{"formula": "Cd3S2Se", "sg": "I-4m2", "xc": "MACE-MPA-0 (machine-learned potential)", "unit cell volume (Z = 2) [Å³]": 330.5}
{"formula": "C16H12FeN8", "sg": "C2/c", "xc": "r2SCAN+rVV10", "volume of the unit cell [Å³]": 1585, "number of formula units Z": 4}
{"formula": "cubic TiCaO3", "sg": "Pm-3m", "xc": "DFT (PBEsol)", "unit cell volume [Å³]": 56.67, "number of atoms in the cell": 5}
{"formula": "InSiTe3", "sg": "P-31m", "xc": "rVV10", "volume of the unit cell [Å³]": 321.9, "number of formula units Z": 2}
{"formula": "Zn6S2TeSe3", "sg": "P1", "xc": "Stillinger-Weber (force field)", "volume of the unit cell [Å³]": 273.8, "number of formula units Z": 1}
{"formula": "C14H12N2S4", "sg": "P-1", "xc": "rVV10", "volume of the unit cell [Å³]": 351.5, "number of formula units Z": 1, "volume per atom [Å³]": 10.98}
{"formula": "wurtzite MgO", "sg": "P63mc", "xc": "DFT (PBEsol)", "unit cell volume (Z = 2) [Å³]": 47.44}
{"formula": "Y3BSe6", "sg": "Cmc21", "xc": "r2SCAN+rVV10", "cell volume V [Å³]": 975.2, "number of atoms in the cell": 40, "volume per atom [Å³]": 24.38}
{"formula": "Al3BP4", "sg": "Pmm2", "xc": "DFT (PBEsol)", "conventional cell volume [Å³]": 143.9, "number of formula units Z": 1}
{"formula": "GaMgF5", "sg": "C2/c", "xc": "DFT (PBEsol)", "volume of the unit cell (Z = 4) [Å³]": 334.1, "volume per atom [Å³]": 11.93}
{"formula": "ordered KIn0.5Ga0.5H2", "sg": "Amm2", "xc": "DFT-LDA", "cell volume V [Å³]": 287.2, "number of atoms in the cell": 16, "volume per atom [Å³]": 17.95}
{"formula": "CdHg2Te2S", "sg": "Cmc21", "xc": "r2SCAN+rVV10", "volume of the unit cell [Å³]": 749.8, "number of atoms in the cell": 24, "volume per atom [Å³]": 31.24}
{"formula": "U2ThCs3O9", "sg": "P3m1", "xc": "r2SCAN+U", "conventional cell volume [Å³]": 262.8, "number of atoms in the cell": 15, "volume per atom [Å³]": 17.52}
{"formula": "Nb3CaO6", "sg": "Immm", "xc": "r2SCAN meta-GGA", "unit-cell volume (Z = 4) [Å³]": 487.6, "volume per atom [Å³]": 12.19}
{"formula": "scheelite-type ZrGeO4", "xc": "PET-MAD-S 1.6+D3(BJ) (machine-learned potential)", "unit-cell volume [Å³]": 249.2, "number of formula units Z": 4}
{"formula": "Li2NiSn3O8", "sg": "R-3m", "xc": "r2SCAN meta-GGA", "unit cell volume (hexagonal axes) [Å³]": 496.0, "number of atoms in the cell": 42}
{"formula": "Nb5Ge3", "sg": "I4/mcm", "xc": "vdW-DF-cx", "cell volume (Z = 4) [Å³]": 524.2}
{"formula": "Mn", "sg": "I4/mmm", "xc": "DFT (PBE)", "volume of the conventional unit cell (2 atoms) [Å³]": 22.97, "volume per atom [Å³]": 11.49}
{"formula": "CaSrBr4", "sg": "P2/m", "xc": "rVV10", "unit cell volume [Å³]": 205.9, "number of formula units Z": 1}
{"formula": "ordered BaCa2PSb0.5As0.5", "sg": "I4mm", "xc": "PET-OMAD-S+D3(BJ) (machine-learned potential)", "volume of the unit cell [Å³]": 693.5, "number of atoms in the cell": 20}
{"formula": "2H-InAs", "xc": "DFT-LDA", "volume of the conventional unit cell [Å³]": 109.0, "number of formula units Z": 2}
{"formula": "AuRb3Br2", "sg": "Immm", "xc": "SG4", "cell volume [Å³]": 500.8, "number of atoms in the cell": 12}
{"formula": "AlSc3N4", "sg": "C2/m", "xc": "r2SCAN meta-GGA", "cell volume [Å³]": 171.3, "number of formula units Z": 2}
{"formula": "Ta2SrO6", "sg": "C2/m", "xc": "DFT (PBEsol)", "unit-cell volume [Å³]": 262.2, "number of atoms in the cell": 18, "volume per atom [Å³]": 14.57}